First-principles data

When Sn3Rh3Fe2Ti2Zr (Imm2) (double counting: fixed, bands: r2scan, kelvin: 600) is calculated with r²SCAN+DMFT at 600 K with a fixed double counting, the percentage of magnetic-ion-derived states at the poorer edge of the DMFT gap Eg, reported as 0 if Eg is zero or set by a wide band is 0.00 %.
We ran r²SCAN+rVV10 on InHgLiBr4 (C2/m) and found that its bromine 4p band centre (filled states only, valence band top at zero) is -2.50 eV.